Calculated properties

| formula | symmetry | case | functional | d_min(N–N) [Å] |
|---|---|---|---|---|
| monoclinic V2WO5N | #7 | two widely spaced dopants | r2SCAN meta-GGA | 4.944 |